DFT results

Q: What does HISS+SOC give for SrLaAg2Ga2 (P-3m1)?
A: The cell volume V (Z = 1) is 152.8 Å³.

Task: estimate the PET-MAD-S 1.6 (machine-learned potential) result for MgCdS₂ (P1).
Answer: volume of the conventional unit cell 186.8 Å³ and number of formula units Z 2

Task: estimate the r²SCAN result for CeNiPd₈ (P4/m).
Answer: conventional cell volume (10 atoms) 156.7 Å³

Q: What does PBEsol give for W₂Si₃Ge (Amm2)?
A: The volume of the unit cell is 165.5 Å³ and the number of formula units Z is 2.

Q: What does revPBE give for RuCoAl₂ (I4/mmm)?
A: The conventional cell volume (16 atoms) is 205.2 Å³.

Task: estimate the r²SCAN result for Na₄HCl₂Br (P2/m).
Answer: volume of the unit cell 174.7 Å³ and number of atoms in the cell 8

Task: estimate the PET-MAD-S 1.6 (machine-learned potential) result for AuAg (C2/m).
Answer: unit cell volume (4 atoms) 70.44 Å³

Task: estimate the SevenNet-0 (machine-learned potential) result for Ba2ZrPbO6 (C2/m).
Answer: cell volume (Z = 2) 317.1 Å³

Q: What does HSE06 give for TaMo₆ (R3̄m)?
A: The volume of the unit cell (hexagonal axes) is 330.6 Å³ and the number of formula units Z is 3.

Q: What does r²SCAN give for Gd₈GaAl₇O₂₄ (P1̄)?
A: The volume of the unit cell is 419.2 Å³ and the number of formula units Z is 1.

Task: estimate the PBE result for monoclinic ZrO2 (P21/c).
Answer: unit cell volume (12 atoms) 144.4 Å³

Q: What does r²SCAN give for ordered La₂Sn₀.₅Si₀.₅ (P1̄)?
A: The unit cell volume is 387.7 Å³ and the number of atoms in the cell is 12.

Q: What does PBE give for YCoC₂ (Amm2)?
A: The unit cell volume is 96.48 Å³ and the number of formula units Z is 2.

Q: What does PBE give for Zr₄MgAlC₂ (P6̄m2)?
A: The unit cell volume is 146.2 Å³ and the number of formula units Z is 1.

Q: What does LDA give for rhombohedral Sb (R-3m)?
A: The volume of the conventional unit cell (hexagonal axes, 6 atoms) is 178.9 Å³.

Task: estimate the r²SCAN result for Mg₂ScPd₃ (P4/mmm).
Answer: cell volume 99.10 Å³ and number of atoms in the cell 6

Task: estimate the HSE06 result for TiV2CN2 (P3m1).
Answer: unit cell volume 54.17 Å³, number of formula units Z 1 and volume per atom 9.029 Å³

Q: What does r²SCAN give for BaZnSb₂O₅ (C2/c)?
A: The cell volume V (36 atoms) is 669.2 Å³.

Q: What does r²SCAN give for Zr₄CoGe (I422)?
A: The volume of the unit cell is 232.9 Å³ and the number of atoms in the cell is 12.

Task: estimate the r²SCAN result for SmCuCd (P6̄2m).
Answer: conventional cell volume 193.7 Å³, number of formula units Z 3 and volume per atom 21.52 Å³

Task: estimate the r2SCAN+D3(BJ) result for titanium monotelluride (P4/nmm).
Answer: cell volume V 88.96 Å³ and number of formula units Z 2

Q: What does PBE give for ordered W₀.₅Mo₀.₅ (Cmmm)?
A: The cell volume V (4 atoms) is 63.77 Å³ and the volume per atom is 15.94 Å³.

Task: estimate the r²SCAN result for In₃Al₂P₂As₃ (R3m).
Answer: unit cell volume (hexagonal axes) 751.6 Å³ and number of formula units Z 3

Task: estimate the r²SCAN result for Y3Ir4Pb2 (I4/mmm).
Answer: unit-cell volume 385.6 Å³ and number of atoms in the cell 18